compound; symmetry; case; functional; remark; result
MgAgZn2; I-4m2; (100) surface, 4.1 Å film; DFT (PBEsol); doubtful; density of states within about 0.2 eV of the Fermi level 0.331 states/eV per atom
MnRbSe2; I-4m2; -; SCAN; -; "density of states within about 0.2 eV of the Fermi level 0.435 states/eV per atom; mean Fermi velocity 3.437 10⁵ m/s; spin polarisation near the Fermi level 100 %; largest spin moment on one atom 3.948 μB"
Nb2Mo3; R-3m; at 6 GPa; HSE06 hybrid DFT; -; density of states within about 0.2 eV of the Fermi level 0.432 states/eV per atom
CV2; P-3m1; -; SCAN; -; density of states within about 0.2 eV of the Fermi level 0.428 states/eV per atom
PbGeSi8; R3m; -; DFT (PBEsol); -; "density of states within about 0.2 eV of the Fermi level 0.125 states/eV per atom; shear modulus (Hill average) 42.23 GPa; Young's modulus (Hill average) 107.5 GPa; elastic constant C11 140.5 GPa; elastic constant C12 52.21 GPa; elastic constant C13 42.88 GPa"
GaNiMn2N; P4/mmm; -; rSCAN; -; "density of states within about 0.2 eV of the Fermi level 0.569 states/eV per atom; spin polarisation near the Fermi level 10.51 %; largest spin moment on one atom 2.381 μB"
Sn3Au3AgIn2; P3m1; shear strain of +4.5% between the [11-20] and [0001] directions; OFR2; doubtful; density of states within about 0.2 eV of the Fermi level 0.305 states/eV per atom
Ni5Ta; P-62m; under uniaxial strain of -4.5% in the [0001] direction, other dimensions fixed; DFT (PBEsol); -; "density of states within about 0.2 eV of the Fermi level 0.702 states/eV per atom; energy relative to the unstrained cell 32.41 meV/atom; uniaxial stress, positive in tension -21.46 GPa"
RhNb2; I4/mcm; -; vdW-DF-C09; -; density of states within about 0.2 eV of the Fermi level 0.837 states/eV per atom
RhIrCr2Hf4; P4/mmm; -; PBEsol+SOC; -; "density of states within about 0.2 eV of the Fermi level 0.761 states/eV per atom; largest spin moment on one atom 1.027 μB; largest orbital moment on one atom, in size 0.042 μB"
In2Ru; Fddd; -; DFT (PBEsol); -; "density of states within about 0.2 eV of the Fermi level 0.128 states/eV per atom; shear modulus (Hill average) 54.23 GPa; Young's modulus (Hill average) 143.3 GPa; Poisson's ratio (Hill average) 0.321; longitudinal speed of sound in a polycrystal 4.500 km/s; transverse speed of sound in a polycrystal 2.308 km/s"
rocksalt BP; -; -; HISS; -; "density of states within about 0.2 eV of the Fermi level 0.329 states/eV per atom; mean Fermi velocity 12.49 10⁵ m/s"
Ti6N; P-31m; -; MS2; -; density of states within about 0.2 eV of the Fermi level 0.731 states/eV per atom
SnZnTe2; R-3m; -; r2SCAN+rVV10; -; density of states within about 0.2 eV of the Fermi level 0.174 states/eV per atom
NiPrSi; I41md; -; r2SCAN meta-GGA; -; "density of states within about 0.2 eV of the Fermi level 0.782 states/eV per atom; spin polarisation near the Fermi level 16.79 %; largest spin moment on one atom 1.923 μB"
LiNiY; Pmma; -; r2SCAN meta-GGA; -; density of states within about 0.2 eV of the Fermi level 0.705 states/eV per atom